Simulation summary

C1 Ca1 F4 K1 Lu1 N2 [Pnma] was studied in DFT-r2SCAN, where its volume equals 16.8 A^3/atom.
Within DFT-r2SCAN, Bi1 Li1 Rh1 [F$\bar{4}$3m] is found to have a formation energy per atom of -0.25 eV atom⁻¹.
C3 Hf2 Nb2 [I4/mmm] was studied in DFT-r2SCAN, where its B$_{0}$ equals 234 GPa.
Within r2SCAN, with a core hole, P1 Rh1 Th1 [P6$_{3}$/mmc] (element: Rh) is found to have an average Rh 3d5/2 binding energy (core-hole method) of 307.32 eV and a largest Rh 3d5/2 core-level shift between any two sites of 0.00 eV.
Within PET-OMat-S (machine-learned potential), 3R-CuAlO$_{2}$ (-1% biaxial strain in the (0001) plane) is found to have an average lattice thermal conductivity at room temperature of 56.45 W m-1 K-1, a 300 K lattice thermal conductivity (LTC) transverse to the c axis of 50.25 W m-1 K-1, a phonon thermal conductivity along the c-axis at room temperature of 68.86 W m-1 K-1 and a mean κ$_{lat}$ of the monoisotopic crystal at room temperature of 57.21 W m-1 K-1. As measured, unstrained CuAlO2 (delafossite, R-3m) has a thermal conductivity of 3.5 W/(m K) (298 K, bulk material) and a thermal conductivity of 3.5 W/(m K) (298 K).
Hg2SSe [P3m1] (-1% uniaxial strain along [0001]) was studied in PET-OMat-S (machine-learned potential), where its wavenumber of the lowest-lying optical phonon at the Brillouin zone centre (negative if imaginary) equals 23.50 cm⁻¹.
B2AsSb [R3m] (+1.5% uniaxial strain along [0001]) was studied in PBE+D3, where its calculated bandgap equals 0.64 eV.
P3 Sn4 [R$\bar{3}$m] was studied in DFT-PBE, where its total magnetic moment per atom equals 0.00 μ_B/atom.